Crystal & Symmetry & Method & Result \\
\hline
HfZr2InB & P4/mmm & DFT (r2SCAN) & energy above the convex hull 45 meV per atom; atomization energy per atom 5.75 eV per atom; total DOS at the Fermi energy 0.51 per eV per atom; band-structure Sommerfeld coefficient γ$_{band}$ 6.05 mJ/(mol K²); density ρ 8.12 g/cm³; formation enthalpy with spin-orbit coupling -0.488 eV per atom \\
EuPt2Si2 & I4/mmm & DFT (r2SCAN) & energy above the convex hull 73 meV per atom; atomization energy per atom 5.57 eV per atom; total DOS at the Fermi energy 0.67 per eV per atom; band-structure Sommerfeld coefficient γ$_{band}$ 7.95 mJ/(mol K²); density ρ 11.16 g/cm³; formation enthalpy with spin-orbit coupling -0.985 eV per atom \\
orthorhombic V$_2$B$_3$ & Cmcm, #63 & DFT (r2SCAN) & energy above the convex hull 0.0 meV per atom; atomization energy per atom 6.43 eV per atom; total DOS at the Fermi energy 0.39 per eV per atom; band-structure Sommerfeld coefficient γ$_{band}$ 4.55 mJ/(mol K²); density ρ 5.42 g/cm³ \\
tetragonal Hf$_3$NbZn$_{12}$ & P4/mmm, #123 & DFT (r2SCAN) & energy above the convex hull 21 meV per atom; atomization energy per atom 2.91 eV per atom; total DOS at the Fermi energy 0.53 per eV per atom; band-structure Sommerfeld coefficient γ$_{band}$ 20.0 mJ/(mol K²); density ρ 9.35 g/cm³; formation enthalpy with spin-orbit coupling -0.211 eV per atom \\